{"compound": "ZnMnF6", "space_group": "P312", "method": "MACE-MPA-0 (machine-learned potential)", "unit cell volume [Å³]": 96.77, "number of formula units Z": 1}